{"formula": "CoHO₂", "sg": "R3m", "xc": "r2SCAN+U", "unit-cell volume (hexagonal axes, 12 atoms) [Å³]": 92.40}
{"formula": "ZrTi3Fe8", "sg": "P-4m2", "xc": "DFT (r2SCAN)", "unit cell volume [Å³]": 164.3, "number of formula units Z": 1}
{"formula": "Ag₂O₆TeZr", "sg": "R3", "xc": "hybrid DFT (HSE06)", "cell volume V (hexagonal axes) [Å³]": 426.0, "number of atoms in the cell": 30}
{"formula": "C₁₀H₁₈Br₂N₄Te₂Sn", "sg": "P1̄", "xc": "rVV10", "conventional cell volume (37 atoms) [Å³]": 452.7, "volume per atom [Å³]": 12.24}